Simulation summary

We ran PET-OMat-S (machine-learned potential) on NaSb (P6<sub>3</sub>/mmc, #194) and found that its unit cell volume (4 atoms) is 149.5 Å³.
We ran HSE06 on Na2Au2SeS5 (C2) and found that its unit cell volume is 523.9 Å³, its number of atoms in the cell is 20 and its volume per atom is 26.20 Å³.
When GaAlCu<sub>2</sub>O<sub>4</sub> (Imm2, #44) is calculated with PBEsol, the unit cell volume is 334.1 Å³ and the number of formula units Z is 4.
When Li<sub>4</sub>C<sub>2</sub>P<sub>3</sub>N (Amm2, #38) is calculated with PET-OMat-S (machine-learned potential), the unit cell volume (Z = 2) is 415.4 Å³.
When Mo<sub>3</sub>Sc<sub>2</sub>Si<sub>4</sub> (Pnma, #62) is calculated with r2SCAN, the unit cell volume (36 atoms) is 559.4 Å³.
We ran r²SCAN+rVV10 on Na<sub>21</sub>Sr<sub>2</sub>O(CN<sub>2</sub>)<sub>11</sub>(NH<sub>2</sub>) (Cm, #8) and found that its unit cell volume is 1554 Å³ and its number of formula units Z is 2.
We ran r2SCAN on Ta<sub>2</sub>YLa<sub>2</sub>LiO<sub>8</sub>F<sub>4</sub> (P2/c, #13) and found that its unit cell volume is 474.8 Å³, its number of atoms in the cell is 36 and its volume per atom is 13.19 Å³.
We ran PBEsol on ZnGe<sub>2</sub>O<sub>5</sub> (P-1, #2) and found that its unit cell volume is 167.3 Å³ and its number of formula units Z is 2.